Simulation summary

Ti3InCN (P-3m1) by r2SCAN → C 2p electron count per atom (filled states) 3.4, band center ε_2p − EF of occupied C states -3.45 eV, N 2p electron count per atom (filled states) 4.2, band center ε_2p − EF of occupied N states -5.69 eV
BiNiTe (#156) by r2SCAN+rVV10 → Te 5s electron count per atom (filled states) 1.9, band center ε_5s − EF of occupied Te states -11.77 eV, Te 5p electron count per atom (filled states) 4.3, band center ε_5p − EF of occupied Te states -3.58 eV
EuAuIn₂ (#63) by r2SCAN → In 5s electron count per atom (filled states) 1.1, band center ε_5s − EF of occupied In states -5.74 eV, In 5p electron count per atom (filled states) 2.1, band center ε_5p − EF of occupied In states -2.79 eV
TiV₃(PO₄)₆ (#146) by r2SCAN+U → Ti 3d electron count per atom (filled states) 1.8, Ti 3d-band center vs. VBM (occupied states) -4.90 eV, V 3d electron count per atom (filled states) 2.8, V 3d-band center vs. VBM (occupied states) -4.90 eV, P 3p electron count per atom (filled states) 1.0, P 3p-band center vs. VBM (occupied states) -6.21 eV
Ta₃PtN (#11) by r2SCAN → Ta 5d electron count per atom (filled states) 3.8, band center ε_5d − EF of occupied Ta states -2.94 eV, Pt 5d electron count per atom (filled states) 8.8, band center ε_5d − EF of occupied Pt states -4.14 eV, N 2p electron count per atom (filled states) 4.1, band center ε_2p − EF of occupied N states -6.64 eV
PuPd₂GeSi (#107) by r2SCAN → Pu 6d electron count per atom (filled states) 2.4, band center ε_6d − EF of occupied Pu states -3.18 eV, Pu 5f electron count per atom (filled states) 5.3, band center ε_5f − EF of occupied Pu states -1.09 eV, Pd 4d electron count per atom (filled states) 9.2, band center ε_4d − EF of occupied Pd states -3.64 eV
Pt₂ZnAl (#123) by r2SCAN → Pt 5d electron count per atom (filled states) 9.1, band center ε_5d − EF of occupied Pt states -4.25 eV, Zn 3d electron count per atom (filled states) 10, band center ε_3d − EF of occupied Zn states -7.97 eV, Al 3p electron count per atom (filled states) 2.4, band center ε_3p − EF of occupied Al states -5.22 eV
Y₂MgPdO₆ (#14) by r2SCAN → Y 4d electron count per atom (filled states) 1.2, Y 4d-band center vs. VBM (occupied states) -2.98 eV, Pd 4d electron count per atom (filled states) 7.9, Pd 4d-band center vs. VBM (occupied states) -3.75 eV, O 2p electron count per atom (filled states) 5.0, O 2p-band center vs. VBM (occupied states) -2.46 eV
AgAlGe₂O₆ (#15) by r2SCAN → Ge 4p electron count per atom (filled states) 1.0, Ge 4p-band center vs. VBM (occupied states) -5.57 eV, O 2p electron count per atom (filled states) 5.1, O 2p-band center vs. VBM (occupied states) -3.80 eV
BaZr(BO3)2 (R-3c) by r2SCAN → O 2p electron count per atom (filled states) 5.0, O 2p-band center vs. VBM (occupied states) -2.68 eV
YbCrPoO6 (P-31c) by r2SCAN → Yb 5d electron count per atom (filled states) 1.0, Yb 5d-band center vs. VBM (occupied states) -3.98 eV, Yb 4f electron count per atom (filled states) 13.1, Yb 4f-band center vs. VBM (occupied states) -1.86 eV, Cr 3d electron count per atom (filled states) 4.0, Cr 3d-band center vs. VBM (occupied states) -2.53 eV
Ru₂PdGa₃ (#123) by r2SCAN → Ru 4d electron count per atom (filled states) 7.5, band center ε_4d − EF of occupied Ru states -2.15 eV, Pd 4d electron count per atom (filled states) 9.3, band center ε_4d − EF of occupied Pd states -3.65 eV, Ga 4s electron count per atom (filled states) 0.9, band center ε_4s − EF of occupied Ga states -7.66 eV